Calculated properties

AlBiCa₂O₆ (P2₁/c), T/K = 600
functional: r2SCAN
lattice thermal conductivity: 2.5 W/(m K)
isotopically pure lattice thermal conductivity: 2.5 W/(m K)
lattice thermal conductivity in 100 nm grains: 2.2 W/(m K)
lattice thermal diffusivity: 0.75 mm²/s
isochoric heat capacity: 3.30 MJ/(m³ K)
heat capacity weighted anharmonic linewidth percent of frequency: 5.3